Computed values

With r2SCAN, we obtain for hexagonal SrGaPO in P6_3mc (300 K) a median phonon mean free path for heat conduction of 37 nm, a median velocity of the phonons responsible for heat conduction of 2.7 km/s and a median lifetime of the phonons responsible for heat conduction of 15 ps. Calculations on orthorhombic Sr2Pt4In3 in Cmce with r2SCAN yield an average QTAIM charge of Sr of 1.39 e, an average QTAIM charge of Pt of -1.10 e and an average QTAIM charge of In of 0.55 e. Calculations on tetragonal Cu2CdCl4 in P-42m with perturbation theory (r2SCAN) yield a high-frequency dielectric constant used as input to AMSET of 3.8. Calculations on tetragonal KAlSe2 in I4/mcm with r2SCAN yield an effective mass of electrons of 0.24 m_e. Calculations on rhombohedral CaU2O7 in R-3m with r2SCAN yield a U–O nearest-neighbor distance of 1.98 Å and a Ca–O nearest-neighbor distance of 2.42 Å. With r2SCAN+D3(BJ)-ATM, we obtain for rhombohedral Sb in R-3m (+1% biaxial strain in the (11-20) plane, other dimensions held) an E(ε) − E(0) of 1.690 meV per atom and an average in-plane normal stress (+ tensile, − compressive) of 0.860 GPa. Calculations on orthorhombic Rb2LiCaBr5 in Cmc2_1 with r2SCAN+rVV10 yield an average volume per atom of 32.3 Å³/atom. With r2SCAN+rVV10, we obtain for YBiTe3 in R3m a first moment of the normalized yttrium partial phonon density of states of 132 cm-1, a first moment of the normalized bismuth partial phonon density of states of 72 cm-1 and a first moment of the normalized tellurium partial phonon density of states of 95 cm-1. With r2SCAN, we obtain for monoclinic Na4CaP6O18 in C2/c a P–O nearest-neighbor distance of 1.48 Å, a Ca–O nearest-neighbor distance of 2.34 Å and a Na–O nearest-neighbor distance of 2.35 Å. With r2SCAN+rVV10, we obtain for rhombohedral SnTe in R3m a one-dimensional r.m.s. amplitude of vibration of tin atoms at 0 K of 0.047 Å and a one-dimensional r.m.s. amplitude of vibration of tellurium atoms at 0 K of 0.042 Å. With r2SCAN+rVV10, we obtain for triclinic C17H15NO3 in P-1 a nitrogen 2p occupation number per atom of 3.7 and a VBM-referenced center of mass of the occupied N 2p partial DOS of -5.54 eV. Calculations on orthorhombic BaSrCuSb2 in Cmc2_1 with PBEsol yield a Debye temperature ΘD from the average sound velocity of 181.2 K. Calculations on cubic CuAu3Te4 in P-43m with r2SCAN+rVV10 yield a formation energy per atom of 0.04 eV/atom. Calculations on SrCa2GeI2 in C2/m with r2SCAN+rVV10 yield an incompressibility of 23 GPa. With r2SCAN, we obtain for non-crystalline Al0.71Ge0.21Si0.08O1.645 (remark: a learned potential made the glass) a static relative permittivity of 8.334. Calculations on rhombohedral YPd3Au3 in R-3 with r2SCAN yield a Pd–Au nearest-neighbor distance of 2.79 Å and an Y–Pd nearest-neighbor distance of 2.88 Å.